Computed values

According to r²SCAN, ordered Cs0.5Rb0.5CdF3 (space group P4/mmm) has a unit cell volume of 175.6 Å³ and a number of atoms in the cell of 10.

According to PET-OMat-S (machine-learned potential), Ag3 Hf4 Ru1 (space group P4/mmm) has a conventional cell volume (Z = 1) of 153.1 Å³ and a volume per atom of 19.14 Å³.